Q: What does DFT (r2SCAN) give for the copper vanadium oxide Cu2V2O7 [P-1, no. 2]?
A: The ΔEf is -1.9 eV/atom.